Computed values

PBEsol predicts that L11 CoPt (No. 166) has a cell volume V (hexagonal axes, 6 atoms) of 78.46 Å³ and a volume per atom of 13.08 Å³. HSEsol+SOC gives CaAg$_{6}$Sn$_{2}$ (No. 123) a volume of the conventional unit cell (Z = 1) of 187.8 Å³. r2SCAN predicts that delafossite YCuO$_{2}$ (No. 166) has a unit cell volume (hexagonal axes, Z = 3) of 183.7 Å³. rMS-RPBEl predicts that TaTi$_{2}$ (No. 227) has a unit cell volume (Z = 8) of 417.8 Å³ and a volume per atom of 17.41 Å³. PBEsol gives Mg$_{8}$TiSi$_{3}$O$_{16}$ (No. 6) a conventional cell volume of 296.2 Å³ and a number of formula units Z of 1. PET-MAD-S 1.6 (machine-learned potential) predicts that Ag4TiSe4 (I-42m) has a cell volume V (18 atoms) of 450.8 Å³ and a volume per atom of 25.04 Å³. CHGNet 0.3.0 (machine-learned potential) gives Ru$_{3}$Co (No. 194) a unit-cell volume (8 atoms) of 105.5 Å³ and a volume per atom of 13.19 Å³. TM gives Fe$_{2}$Si (No. 164) a unit cell volume of 62.70 Å³ and a number of formula units Z of 2. r²SCAN+rVV10 gives LiGdCuBr$_{5}$ (No. 82) a unit cell volume (Z = 2) of 443.0 Å³. PBE gives Na2(OH)I (C2/m) a cell volume V of 1077 Å³ and a number of formula units Z of 8. r²SCAN+rVV10 gives CsCuCl$_{3}$ (No. 14) a unit-cell volume (20 atoms) of 554.2 Å³ and a volume per atom of 27.71 Å³. PBEsol gives InBPAs (No. 156) a volume of the unit cell of 76.28 Å³ and a number of formula units Z of 1. r2SCAN predicts that Hf$_{3}$Cd$_{2}$N$_{2}$ (No. 194) has a unit cell volume of 221.8 Å³, a number of atoms in the cell of 14 and a volume per atom of 15.84 Å³. r2SCAN predicts that Li₂ZnB₂O₅ (P1, no. 1) has a volume of the conventional unit cell of 97.00 Å³ and a number of atoms in the cell of 10. r2SCAN predicts that EuYON (No. 129) has a unit-cell volume (8 atoms) of 122.2 Å³. EAM (force field) predicts that ZrAu$_{2}$Al (No. 225) has a unit-cell volume (16 atoms) of 310.6 Å³ and a volume per atom of 19.41 Å³. r²SCAN+rVV10 predicts that Na4TlI5 (I4/m) has a unit cell volume of 699.6 Å³ and a number of atoms in the cell of 20. PBE gives LiCaInF$_{6}$ (No. 163) a unit cell volume (18 atoms) of 249.2 Å³. PBE+U predicts that EuAl$_{2}$S$_{4}$ (No. 66) has a unit-cell volume of 666.4 Å³ and a number of atoms in the cell of 28. PBEsol predicts that In$_{2}$GaN$_{3}$ (No. 156) has a cell volume (6 atoms) of 84.63 Å³ and a volume per atom of 14.11 Å³. SevenNet-l3i5 (machine-learned potential) gives MnNi$_{2}$ (No. 139) (remark: not the ground state) a unit cell volume (6 atoms) of 63.78 Å³. EAM (force field) predicts that L12-ordered CoNi$_{3}$ has a unit cell volume (Z = 1) of 43.84 Å³. r2SCAN gives Cr$_{2}$Cu$_{5}$Ga$_{3}$ (No. 129) a cell volume of 259.2 Å³ and a number of formula units Z of 2. PET-OMAD-S (machine-learned potential) gives ordered Cs$_{0.5}$Rb$_{0.5}$GaS$_{2}$ (No. 5) a unit cell volume of 467.3 Å³, a number of atoms in the cell of 16 and a volume per atom of 29.20 Å³. r2SCAN predicts that La$_{3}$Ir$_{5}$Al$_{6}$ (No. 59) has a volume of the conventional unit cell of 526.7 Å³ and a number of atoms in the cell of 28. HSE06 gives PbO$_{2}$ (No. 141) a volume of the unit cell of 188.5 Å³ and a number of formula units Z of 4. PBEsol gives BaSnZnSb$_{2}$ (No. 36) a volume of the conventional unit cell of 601.7 Å³ and a number of atoms in the cell of 20. r2SCAN gives Hf$_{2}$Nb$_{3}$C$_{5}$ (No. 166) a unit cell volume (hexagonal axes, 30 atoms) of 350.4 Å³. r2SCAN gives YScIrZn (No. 216) a unit cell volume of 307.1 Å³, a number of atoms in the cell of 16 and a volume per atom of 19.20 Å³. r2SCAN gives LuNbC$_{2}$ (No. 166) a cell volume (hexagonal axes, Z = 3) of 150.2 Å³. HSE06 gives hexagonal close-packed Mg a unit cell volume of 45.70 Å³ and a number of atoms in the cell of 2. SG4 gives InGa$_{4}$P$_{3}$Sb$_{2}$ (No. 160) a volume of the unit cell (hexagonal axes) of 728.7 Å³ and a number of formula units Z of 3.